TaRh2Co [Ama2]
functional: DFT (PBEsol)
near-Fermi-level density of states (DOS, window half-width ≈ 0.2 eV): 0.766 states/eV per atom
Voigt–Reuss–Hill shear modulus: 140.3 GPa
Hill-averaged Young's modulus: 361.6 GPa
ν_H: 0.288
longitudinal wave speed c_L in a polycrystal: 5.852 km s⁻¹
speed of sound (shear waves, polycrystal): 3.192 km s⁻¹